Calculated properties

According to PBE, HfSnGe2O8 [I-4m2, No. 119] has a cell volume V (24 atoms) of 287.9 Å³ and a volume per atom of 12.00 Å³.

At the AM05 level, SrCo2In2 [I4/mmm] shows a unit cell volume (10 atoms) of 198.7 Å³.

According to BLYP, SnGe7Si4 [P3m1, No. 156] has a conventional cell volume of 301.9 Å³ and a number of atoms in the cell of 12.

According to MACE-MPA-0 (machine-learned potential), Y2CuGa [P4/mmm, No. 123] has a conventional cell volume (4 atoms) of 88.61 Å³ and a volume per atom of 22.15 Å³.

According to r2SCAN, NaLiRu2O6 [R-3] has a volume of the conventional unit cell (hexagonal axes, 60 atoms) of 615.0 Å³.

At the r2SCAN level, Bi2InTe4I [C2/m, No. 12] shows a cell volume V of 572.2 Å³, a number of atoms in the cell of 16 and a volume per atom of 35.76 Å³.

At the SCAN level, Ru2O3F [Amm2, No. 38] shows a volume of the conventional unit cell of 130.7 Å³ and a number of formula units Z of 2.

According to PBEsol, Co2Pt5Ni3 [C2/m] has a cell volume V (Z = 2) of 257.6 Å³.